First-principles data

formula, symmetry, functional, result
TaMo2, Cmcm, DFT (r2SCAN), unit cell volume 195.9 Å³; number of formula units Z 4
In5P2AsSb2, R3m, MACE-MPA-0 (machine-learned potential), "unit cell volume (hexagonal axes, 30 atoms) 924.5 Å³"